PBEsol gives HgY [#221] a direction-averaged CLTE at 300 K of 12.90 10⁻⁶/K, a Grüneisen γ(300 K) of 1.700, a constant-pressure heat capacity (Cp) at 300 K of 51.42 J/(mol K) and an entropy at 298.15 K of 101.34 J/(mol K).
PET-OMAD-S (machine-learned potential) predicts that BiPdMg [#216] has a softest optical mode frequency at q = 0 (negative if unstable) of 131.8 cm⁻¹, a direction-averaged CLTE at 300 K of 17.12 10⁻⁶/K, a Grüneisen γ(300 K) of 2.134, a constant-pressure heat capacity (Cp) at 300 K of 74.34 J/(mol K) and an entropy at 298.15 K of 119.85 J/(mol K).
a learned potential, harmonic, on a structure that the potential relaxed and DFT didn't predicts that ordered LaI₀.₅Cl₀.₅O₃ [#18] (element: I) has a MLIP ratio of the top to the bottom of the first phonon gap (1 if gapless) of 1.13, a zero-point energy from a machine-learned potential of 63.2 meV per atom, a harmonic lattice entropy at 298 K from ML force field phonons of 113.0 J/(mol K) and an I-projected average phonon frequency ⟨ω⟩ (ML potential) of 289 cm⁻¹.
PBEsol predicts that ordered Ta₀.₂₅Nb₀.₇₅ [#225] has a direction-averaged CLTE at 300 K of 7.112 10⁻⁶/K, a Grüneisen γ(300 K) of 1.713, a constant-pressure heat capacity (Cp) at 300 K of 25.16 J/(mol K) and an entropy at 298.15 K of 36.94 J/(mol K).
PET-OMAD-S (machine-learned potential) predicts that CrB-type PbBa [#63] has a softest optical mode frequency at q = 0 (negative if unstable) of 34.44 cm⁻¹, a direction-averaged CLTE at 300 K of 26.98 10⁻⁶/K, a Grüneisen γ(300 K) of 1.736, a constant-pressure heat capacity (Cp) at 300 K of 51.56 J/(mol K) and an entropy at 298.15 K of 114.78 J/(mol K).
a learned potential, quasi-harmonic to first order, at constant pressure, on a structure that the potential relaxed and DFT didn't predicts that TiP₂S₇ [#43] has a heat capacity at constant pressure at 300 K by a learned potential of 209 J/(mol K).
harmonic phonons (r²SCAN+U, with PBEsol+U's Born charges) predicts that O3-type sodium chromite (NaCrO2) has a vibrational heat capacity C_v at 298 K from r2SCAN+U harmonic phonons of 75.6 J/(mol K).
self-consistent phonons (a learned potential corrected by r²SCAN, on DFT's structure as the potential relaxed it when warm) gives HgLa₂O₂S₂ [#137] a minimum T with no imaginary phonon modes (SCPH + r²SCAN-corrected MLIP) of 0.0 K, a SCPH static frequency of the lowest cell-doubling phonon at 300 K with an r2SCAN-corrected MLIP of 17 cm⁻¹, a static frequency of the lowest Γ-point optical phonon at 300 K from SCPH with an r2SCAN-corrected potential of 27 cm⁻¹, a static frequency of the softest supercell mode at 300 K from SCPH with an r2SCAN-corrected MLIP of 17 cm⁻¹, a SCPH phonon entropy S_ph(300 K) from an ML potential with an r²SCAN correction of 221.9 J/(mol K) and a SCPH phonon free energy at 300 K using a machine-learned potential corrected to r2SCAN of -12.5 meV per atom.
PBEsol predicts that L12 Rh₃Ta [#221] has a direction-averaged CLTE at 300 K of 7.077 10⁻⁶/K, a Grüneisen γ(300 K) of 2.239, a constant-pressure heat capacity (Cp) at 300 K of 96.96 J/(mol K) and an entropy at 298.15 K of 127.08 J/(mol K).
PET-MAD, harmonic (on a structure that the potential relaxed and DFT didn't) predicts that Mg₅BaSb₄ [#119] (element: Ba) has a MLIP ratio of the top to the bottom of the first phonon gap (1 if gapless) of 1.19, a zero-point energy from a machine-learned potential of 28.6 meV per atom, a harmonic lattice entropy at 298 K from ML force field phonons of 377 J/(mol K), a lattice specific heat C_v at 298 K (harmonic phonons, ML potential) of 235 J/(mol K) and a Ba-projected average phonon frequency ⟨ω⟩ (ML potential) of 55 cm⁻¹.
PBEsol gives RuMoSi [#216] a softest optical mode frequency at q = 0 (negative if unstable) of 230.9 cm⁻¹, a direction-averaged CLTE at 300 K of 5.088 10⁻⁶/K, a Grüneisen γ(300 K) of 1.503, a constant-pressure heat capacity (Cp) at 300 K of 67.26 J/(mol K) and an entropy at 298.15 K of 73.29 J/(mol K).
PET-OMAD, harmonic (on a structure that the potential relaxed and DFT didn't) predicts that PdAgCs₂Br₅ [#123] (element: Cs) has a MLIP ratio of the top to the bottom of the first phonon gap (1 if gapless) of 1.11, a zero-point energy from a machine-learned potential of 15.7 meV per atom, a harmonic lattice entropy at 298 K from ML force field phonons of 478.8 J/(mol K), a lattice specific heat C_v at 298 K (harmonic phonons, ML potential) of 219.6 J/(mol K), a Cs-projected average phonon frequency ⟨ω⟩ (ML potential) of 47 cm⁻¹ and a √⟨u²⟩ per Cartesian direction for Cs at T = 298 K (machine-learned force field) of 0.188 angstrom.